DFT results

compound; space group; method; result
AuGaMn4N2; P-6m2; r2SCAN; volume of the conventional unit cell (Z = 1) 101.3 Å³
B1 columbium carbide; -; PET-OMat-S (machine-learned potential); volume of the conventional unit cell (Z = 4) 91.40 Å³
InCrO3; R3c; PBE; volume of the conventional unit cell (hexagonal axes, 30 atoms) 337.8 Å³
Br (elemental bromine); P21/c; LDA; "volume of the conventional unit cell 112.2 Å³; number of atoms in the cell 4"